First-principles data

Formula  Space group  System  Functional  Result
RbKNaTiOF5  Imm2  -  HSE06+BSE  lowest direct exciton binding energy 4.298 eV
Co₈LaTh₃  P4̄m2  (1 1 2)-oriented surface  DFT-r2SCAN  surface formation energy 1.37 J/m2
Br₃Ca₃P  Pm3̄m  -0.5% [001] uniaxial strain  DFT (LDA)  lowest zone-centre optic mode frequency (negative when imaginary) 34.86 1/cm
Zr₀.₂₅Y₀.₇₅IrSi  Pnma  configurationally random alloy  DFT-r2SCAN  formation energy -1.14 eV atom⁻¹